Computed values

r²SCAN+rVV10 run on cubic K2LiAlF6 finished: theoretical density = 3.21 g/cm^3, E_hull (compound itself excluded from the hull) = -40 meV atom⁻¹, energy of cohesion = 4.79 eV/atom; vs lab value: K2LiAlF6 (high-temperature form, P3m1): density 2.996 g/cm³ (single crystal, directly measured density)
r²SCAN+rVV10 run on Rb2CuInBr6 (R3) finished: theoretical density = 4.39 g/cm^3, E_hull (compound itself excluded from the hull) = 33 meV atom⁻¹, energy of cohesion = 3.01 eV/atom
DFT-r2SCAN run on LiMnSb (F-43m) finished: theoretical density = 4.53 g/cm^3, E_hull (compound itself excluded from the hull) = 37 meV atom⁻¹, energy of cohesion = 2.91 eV/atom
DFT-r2SCAN run on CsNa2BO3 (Pmmn) finished: theoretical density = 3.93 g/cm^3, E_hull (compound itself excluded from the hull) = -16 meV atom⁻¹, energy of cohesion = 4.63 eV/atom
r²SCAN+rVV10 run on RbICl2 (R-3m) finished: theoretical density = 3.67 g/cm^3, E_hull (compound itself excluded from the hull) = 13 meV atom⁻¹, energy of cohesion = 2.54 eV/atom
r²SCAN+U run on Lu2MnO4 (Fd-3m) finished: theoretical density = 7.98 g/cm^3, E_hull (compound itself excluded from the hull) = 77 meV atom⁻¹
DFT-r2SCAN run on cinnabar HgTe finished: theoretical density = 8.32 g/cm^3, E_hull (compound itself excluded from the hull) = 34 meV atom⁻¹, energy of cohesion = 1.53 eV/atom; vs lab value: HgTe (F-43m): cohesive energy 1.64 eV per atom; HgTe (zincblende, F-43m): density 8.12 g/cm³ (calculated from unit cell)
LAK run on NaAlSi (Pnma) finished: theoretical density = 2.24 g/cm^3
DFT-r2SCAN run on MnNiRhGe (F-43m) finished: theoretical density = 9.21 g/cm^3, E_hull (compound itself excluded from the hull) = 67 meV atom⁻¹, energy of cohesion = 4.68 eV/atom, density of states at the Fermi level = 0.85 per eV per atom
DFT-r2SCAN run on Li3Rh4Ga (Im-3m) finished: theoretical density = 8.35 g/cm^3, E_hull (compound itself excluded from the hull) = 133 meV atom⁻¹, energy of cohesion = 3.90 eV/atom, density of states at the Fermi level = 0.92 per eV per atom
DFT-r2SCAN run on In4PbBi5 (R3m), nonmagnetic calculation finished: theoretical density = 7.34 g/cm^3, energy of cohesion = 2.42 eV/atom, density of states at the Fermi level = 0.13 per eV per atom
r²SCAN+U run on Mn2CrOsO6 (R3) finished: theoretical density = 6.82 g/cm^3, E_hull (compound itself excluded from the hull) = 17 meV atom⁻¹
DFT-r2SCAN run on Pt2CuZn (Fm-3m) finished: theoretical density = 15.73 g/cm^3, E_hull (compound itself excluded from the hull) = 0 meV atom⁻¹, energy of cohesion = 4.60 eV/atom, density of states at the Fermi level = 0.16 per eV per atom
r²SCAN+U run on RbRa3Co4O12 (Pmm2) finished: theoretical density = 7.02 g/cm^3, E_hull (compound itself excluded from the hull) = 39 meV atom⁻¹, density of states at the Fermi level = 0.19 per eV per atom
DFT-PBEsol run on rock-salt BaTe (Fm-3m), +1.5% uniaxial strain along [001] finished: theoretical density = 5.196 g/cm^3, average nearest-neighbour interatomic distance = 3.466 Å, shortest Ba–neighbor distance in the first coordination shell = 3.466 Å, longest Ba bond length in the first coordination shell = 3.524 Å, ⟨ε⊥⟩ = -0.153 %; vs lab value: unstrained BaTe (Fm-3m): density 5.13 g/cm³ (298 K)
DFT-r2SCAN run on VW8P (Imm2), nonmagnetic calculation finished: theoretical density = 16.76 g/cm^3, energy of cohesion = 7.33 eV/atom, density of states at the Fermi level = 0.37 per eV per atom
r²SCAN+rVV10 run on MnO(SeO3) (C2/m) finished: theoretical density = 5.03 g/cm^3, energy of cohesion = 4.24 eV/atom; vs lab value: MnO(SeO3) (α, NiSO4 type, Cmcm): density 4.311 g/cm³ (X-ray density)
DFT-r2SCAN run on UW3B6 (P-6m2) finished: theoretical density = 13.74 g/cm^3, energy of cohesion = 6.96 eV/atom, density of states at the Fermi level = 0.549 per eV per atom
DFT-r2SCAN run on BaIrGa (P4/nmm) finished: theoretical density = 8.17 g/cm^3, energy of cohesion = 4.56 eV/atom, density of states at the Fermi level = 0.07 per eV per atom
r²SCAN+rVV10 run on ordered MgTe0.25Se0.75 (I-42m) finished: theoretical density = 3.46 g/cm^3, E_hull (compound itself excluded from the hull) = 29 meV atom⁻¹, energy of cohesion = 3.57 eV/atom
DFT-r2SCAN run on Nb2Sb3O8(BO3) (P-1) finished: theoretical density = 5.26 g/cm^3, E_hull (compound itself excluded from the hull) = 60 meV atom⁻¹, energy of cohesion = 5.56 eV/atom
DFT-r2SCAN run on YNiGe3 (Cmmm) finished: theoretical density = 6.80 g/cm^3, E_hull (compound itself excluded from the hull) = -11 meV atom⁻¹, energy of cohesion = 4.69 eV/atom, density of states at the Fermi level = 0.25 per eV per atom
DFT-PBEsol run on Mo3W (Fm-3m) finished: theoretical density = 12.68 g/cm^3, average nearest-neighbour interatomic distance = 2.717 Å, a-axis lattice constant = 6.274 Å, mean separation ⟨d⟩ between molybdenum and its 8 closest neighbors = 2.717 Å, mean separation ⟨d⟩ between tungsten and its 8 closest neighbors = 2.717 Å
r²SCAN+rVV10 run on PbZnF6 (R-3) finished: theoretical density = 6.04 g/cm^3, E_hull (compound itself excluded from the hull) = 186 meV atom⁻¹, energy of cohesion = 3.40 eV/atom